Zn3InGaS6 (R3m) / DFT (PBEsol) / volume of the conventional unit cell (hexagonal axes) 664.6 Å³ / number of atoms in the cell 33
CoNiGeSi (P21/m) / PET-OMat-S (machine-learned potential) / volume of the conventional unit cell 102.1 Å³ / number of atoms in the cell 8
Al3Ga3InAs7 (R3m) / r2SCAN meta-GGA / volume of the conventional unit cell (hexagonal axes, 42 atoms) 990.8 Å³
BiCsSTe (R3m) / r2SCAN meta-GGA / volume of the conventional unit cell (hexagonal axes, 12 atoms) 429.4 Å³